DFT results

According to DFT-r2SCAN, BaNb2O6 (Pbam) has a mean Bader charge (Ba) of 1.67 e, a mean Bader charge (Nb) of 2.86 e and a mean Bader charge (O) of -1.23 e.
At the DFT-r2SCAN level, a neutral Pt vacancy defect in Pt2Sn3 (P63/mmc) (Pt-rich limit) shows a unrelaxed formation energy of 2.15 eV and a change of net moment of 0.0 μB.
At the r2SCAN+rVV10 level, BiP (C2/m) shows a mean interband ε2 from 800 to 2500 nm of 13.
At the DFT-r2SCAN level, InNbO4 (C2/m) shows an electron Frohlich coupling of 5.39, a hole Frohlich coupling of 5.10, a hole polaron binding of 392 meV and a mean longitudinal polar phonon of 72 meV.
According to DFT-r2SCAN, AuRhS2 (C2/c) (absolute temperature 300 K) has a lattice thermal conductivity (a) of 10 W/(m K), a lattice thermal conductivity (b) of 14 W/(m K) and a lattice thermal conductivity (c) of 13 W/(m K).
At the DFT-r2SCAN level, Ca2Cu7Al (P-4m2) shows a resistivity times mean free path along worst axis of 14.3 ×10⁻¹⁶ Ω m².
At the DFT-r2SCAN level, a (10-10)-oriented surface of Sc4SnN3 (P63/mmc) (remark: on (10−10), next to Sc) shows an energy of H2's fragments side by side in r2SCAN of -0.04 eV.
At the DFT-r2SCAN level, ScIrB2 (Pnma) (NM calculation) shows a formation energy of -0.88 eV/atom.